First-principles data

Q: What does PET-OMAD-S+D3(BJ) (machine-learned potential) give for Ba3SiCl2 [Immm]?
A: The conventional cell volume is 389.9 Å³ and the number of formula units Z is 2.

Q: What does r²SCAN give for CaRuSb [P4/nmm]?
A: The volume of the unit cell is 137.6 Å³, the number of formula units Z is 2 and the volume per atom is 22.94 Å³.